DFT results

DFT (PBEsol) gives Mg8Pb3Ge (Pm-3m, No. 221) a shear modulus (Hill average) of 26.70 GPa, a Young's modulus (Hill average) of 66.05 GPa, a highest zone-centre vibration of the computed cell of 286.6 cm⁻¹, an energy of mixing from Mg2Pb and Mg2Ge in the Fm-3m structure of 14.61 meV/atom, a Poisson's ratio (Hill average) of 0.237 and a longitudinal speed of sound in a polycrystal of 3.982 km/s.

DFT (PBEsol) gives HgZnSeTe (Pmm2) a shear modulus (Hill average) of 18.27 GPa, a Young's modulus (Hill average) of 48.94 GPa, a Poisson's ratio (Hill average) of 0.340, a longitudinal speed of sound in a polycrystal of 3.291 km/s, a transverse speed of sound in a polycrystal of 1.622 km/s and an elastic Debye temperature of 178.0 K.

PET-OMAD-S (machine-learned potential) predicts that ordered LaAs0.75P0.25 (Pm-3m, No. 221) has a shear modulus (Hill average) of 17.19 GPa, a Young's modulus (Hill average) of 48.28 GPa, a highest zone-centre vibration of the computed cell of 142.9 cm⁻¹, an energy of mixing from LaP and LaAs in the Fm-3m structure of 2.410 meV/atom, a Poisson's ratio (Hill average) of 0.404 and a longitudinal speed of sound in a polycrystal of 4.249 km/s.

DFT (PBEsol) predicts that GaN (gallium(III) nitride) (pressure: 3 GPa) has a shear modulus (Hill average) of 107.2 GPa, a Young's modulus (Hill average) of 273.6 GPa, an elastic constant C11 of 358.8 GPa, an elastic constant C12 of 143.1 GPa and an elastic constant C13 of 106.0 GPa. In experiments on GaN (P63mc) at ambient pressure, the shear modulus is 118 GPa, the Young's modulus is 308 GPa (single crystal) and the C12 is 145 GPa (298 K). In experiments on GaN (wurtzite, P63mc) at ambient pressure, the C11 is 373 GPa (single crystal, GaN substrate) and the C13 is 110 GPa (298 K).